{"compound": "IrO4Sc", "space_group": "P21/c", "method": "DFT-r2SCAN", "E_above_hull [meV per atom]": 29, "cohesive energy of the solid [eV/atom]": 5.81, "theoretical density [g/cc]": 7.46, "ΔE_f with SOC [eV/atom]": -2.078, "cohesive energy including spin-orbit coupling [eV/atom]": 5.70}
{"compound": "P10PbSi7", "space_group": "P1", "method": "DFT-r2SCAN", "E_above_hull [meV per atom]": 0.0, "cohesive energy of the solid [eV/atom]": 4.03, "theoretical density [g/cc]": 3.20, "ΔE_f with SOC [eV/atom]": -0.166}